Simulation summary

HZO (space group Pc, monoclinic), defect pair of an O self-interstitial and an O self-interstitial, an ordered alloy; HSE06 hybrid DFT (remark: O_i–O_i(-4) may not be converged); binding energy of the complex for O_i (q = -2) + O_i (q = -2) ⇌ (O_i–O_i) (q = -4) (isolated defects minus complex): 0.63 eV
orthorhombic hafnium oxide (space group Pca2_1, orthorhombic), oxygen divacancy; HSE06 hybrid DFT; binding energy of the complex for Fermi level at the host's own trapped hole's level (isolated defects minus complex): -0.15 eV; binding energy of the complex for EF at midgap (isolated defects minus complex): -0.15 eV; binding energy of the complex for neutral pair from neutral constituents (isolated defects minus complex): 0.07 eV